Calculated properties

r²SCAN-L predicts that Ca3Ni2O5 [Immm] has a density of states within about 0.2 eV of the Fermi energy of 0.327 states/eV per atom, a spin polarization P close to the Fermi level of -32.56 % and a largest local spin magnetic moment μ_spin of 0.116 μB.
DFT (PBEsol) gives the scandium zinc nitride Sc2ZnN [Cmcm] a ⟨γ⟩_Wulff of 1.51 J m⁻², a percentage area of the main crystallographic form in the equilibrium habit of 45 %, a flatness of the minimum-surface-energy crystal shape of 1, a Wulff shape elongation of 1.09, an ECS sphericity of 0.90 and a 5 nm particle formation energy of -1.025 eV per atom.
r2SCAN meta-GGA gives the Ta4CN3 (100) surface [Pm-3m] a surface formation energy of 1.25 J m⁻².
r2SCAN meta-GGA predicts that Ca2Pd2O5 [Pbam] has an E_form of -1.68 eV per atom.
r²SCAN+U gives the silver bismuth cobalt fluoride AgBiCo2F8 [Cmmm] a net magnetic moment μ of 0.00 μB/atom.
HSE06 hybrid DFT predicts that WPt6Ti5 intermetallic [Cmmm] has a calculated band gap E_g of 0.00 eV.
r2SCAN meta-GGA gives Ti2Y2SiO9 [C2/m] an electron band mass of 2.70 m0.
r2SCAN meta-GGA predicts that Ir2Rh2CoCa2B4 [Fmmm] has an average QTAIM charge of Ca of 1.40 e, an average QTAIM charge of Co of -0.15 e, an average QTAIM charge of Rh of -0.37 e, an average QTAIM charge of Ir of -0.81 e and an average QTAIM charge of B of -0.07 e.